DFT results

## orthorhombic Au5PtCa6 (Cmmm)
r2SCAN meta-GGA results
wavelength of the dip in R(λ): 630 nm
dip reflectivity R_dip: 46 %

## rhombohedral Sc2SeBr2 (R-3m)
r2SCAN+rVV10 results
wavelength of the dip in R(λ): 430 nm
dip reflectivity R_dip: 3 %

## hexagonal Pd2La2GeAs (P-6m2)
r2SCAN meta-GGA results
wavelength of the dip in R(λ): 520 nm
dip reflectivity R_dip: 33 %

## SrCaFeO4 (I4mm)
r2SCAN+U results
wavelength of the dip in R(λ): 720 nm
dip reflectivity R_dip: 10 %

## cubic PdGe2 (Fm-3m)
r2SCAN meta-GGA results
wavelength of the dip in R(λ): 630 nm
dip reflectivity R_dip: 58 %

## tetragonal Rh2NiSc (P4/mmm)
r2SCAN meta-GGA results
wavelength of the dip in R(λ): 530 nm
dip reflectivity R_dip: 53 %

## tetragonal Zr4Mg (I4/m)
r2SCAN meta-GGA results
wavelength of the dip in R(λ): 420 nm
dip reflectivity R_dip: 53 %

## hexagonal In3Pt2La3 (P-62m)
r2SCAN meta-GGA results
wavelength of the dip in R(λ): 430 nm
dip reflectivity R_dip: 40 %